Crystal; Space group; Functional; Remark; Result
CsPd2H; #227; PBEsol; -; "volume of the conventional unit cell 573.4 Å³; number of formula units Z 8"
In3AlGa2N6; #157; LDA; -; "volume of the conventional unit cell 154.1 Å³; number of formula units Z 1"
WC-type MoN; -; PBE+D3(BJ); -; "volume of the conventional unit cell 19.86 Å³; number of formula units Z 1"
Sr3TiSnO7; #107; PBEsol; -; volume of the conventional unit cell (Z = 2) 322.8 Å³
TlCuTe; P21/m; r²SCAN+rVV10; -; "volume of the conventional unit cell 153.7 Å³; number of atoms in the cell 6"
h-BN; P63/mmc; optB88-vdW; -; "volume of the conventional unit cell 36.04 Å³; number of formula units Z 2"
Ca3MoO6; #148; PBEsol; -; "volume of the conventional unit cell (hexagonal axes) 815.6 Å³; number of formula units Z 6; volume per atom 13.59 Å³"
BaPtCdSn2; Imm2; r2SCAN; -; "volume of the conventional unit cell 268.7 Å³; number of atoms in the cell 10"
Ti4FeAl2O; #164; r2SCAN; doubtful; "volume of the conventional unit cell 113.0 Å³; number of formula units Z 1"
MnCo2Ge; Fm-3m; PET-OMat-S (machine-learned potential); -; "volume of the conventional unit cell (16 atoms) 188.6 Å³; volume per atom 11.79 Å³"
ZnCd4S2Se3; #44; PET-OMat-S (machine-learned potential); -; "volume of the conventional unit cell 540.6 Å³; number of formula units Z 2"
Ca2SnSe4; Cmmm; SevenNet-l3i5 (machine-learned potential); -; volume of the conventional unit cell (Z = 2) 408.6 Å³
TiFe2Ni4Zn2Al3; #164; r2SCAN; -; "volume of the conventional unit cell 145.1 Å³; number of formula units Z 1"
SrTaCu2As3; #160; r2SCAN; -; "volume of the conventional unit cell (hexagonal axes) 411.4 Å³; number of formula units Z 3; volume per atom 19.59 Å³"
Mo6ZnSi; Pm-3; r2SCAN; -; volume of the conventional unit cell (8 atoms) 117.9 Å³
ReB2-type RuB2; #194; HSE06+D3; -; "volume of the conventional unit cell 51.12 Å³; number of atoms in the cell 6"
MgNb2N4; Pm; r2SCAN; -; volume of the conventional unit cell (7 atoms) 85.19 Å³
LaFe2AsN; #63; PBEsol; -; volume of the conventional unit cell (20 atoms) 279.6 Å³
Ti3Nb3Ta2C6; #6; PBEsol; -; "volume of the conventional unit cell (Z = 1) 166.0 Å³; volume per atom 11.85 Å³"
Ti2RuPtGa2; #187; r²SCAN+SOC; -; "volume of the conventional unit cell 88.97 Å³; number of atoms in the cell 6"
LiTlPdF6; #163; r2SCAN; -; volume of the conventional unit cell (Z = 2) 231.3 Å³
GaPS2Se2; P1; r2SCAN; -; "volume of the conventional unit cell (Z = 1) 148.6 Å³; volume per atom 24.77 Å³"
Zr4GeC2P; #187; PBEsol; -; "volume of the conventional unit cell 126.2 Å³; number of formula units Z 1; volume per atom 15.77 Å³"
Tl4InBr5; I4/m; r2SCAN; -; "volume of the conventional unit cell (20 atoms) 743.4 Å³; volume per atom 37.17 Å³"